First-principles data

At the DFT-PBEsol level, zinc-blende ZnSe (F-43m) (+1% biaxial strain in the (001) plane) shows a longitudinal speed of sound in a polycrystal of 4.368 km/s, a transverse speed of sound in a polycrystal of 2.319 km/s and an elastic Debye temperature of 273.4 K. Experiment gives unstrained ZnSe (F-43m) a longitudinal speed of sound of 4.37 km/s and a transverse speed of sound of 2.46 km/s. Experiment gives unstrained ZnSe (cubic, F-43m) a Debye temperature of 273 K (300 K).
At the PET-OMAD-S (machine-learned potential) level, Y3PbC (Pm-3m, No. 221) shows a longitudinal speed of sound in a polycrystal of 4.813 km/s, a transverse speed of sound in a polycrystal of 2.996 km/s and an elastic Debye temperature of 346.1 K.